Simulation summary

Zr₂Nb₁₂N (P4mm)
functional: r2SCAN
volume per atom: 17.7 A^3/atom

Rb4Ce3YSe8 (R-3m)
functional: r2SCAN+rVV10
energy above the hull (EAH): 4 meV per atom
E_coh: 4.66 eV/atom
volumetric mass density: 4.78 g/cm^3

Ca₄PAsBr₂ (P2/m)
functional: PBEsol
bulk modulus B_0: 36 GPa

CuAlSeS (Cc)
functional: r2SCAN
formation enthalpy: -0.86 eV/atom